Calculated properties

According to r²SCANh, the barium iridium oxide BaIr<sub>2</sub>O<sub>5</sub> (P-1) has a unit cell volume of 242.6 Å³, a number of atoms in the cell of 16 and a volume per atom of 15.16 Å³.